compound & space group & functional & result \\
\hline
BeWB & No. 187 & DFT-r2SCAN & decomposition energy ΔE$_{d}$ (compound minus competing phases) 59 meV per atom; DOS at the Fermi level 0.25 per eV per atom \\
Cu$_{2}$NaS$_{2}$ & No. 84 & r²SCAN+rVV10 & decomposition energy ΔE$_{d}$ (compound minus competing phases) 91 meV per atom; DOS at the Fermi level 0.32 per eV per atom \\
RuSbO4 & I41md, #109 & DFT-r2SCAN & decomposition energy ΔE$_{d}$ (compound minus competing phases) -8 meV per atom \\
Ga$_{3}$Cu$_{2}$Ni$_{8}$Mn$_{3}$ & No. 47 & DFT-r2SCAN & decomposition energy ΔE$_{d}$ (compound minus competing phases) 25 meV per atom; DOS at the Fermi level 0.37 per eV per atom \\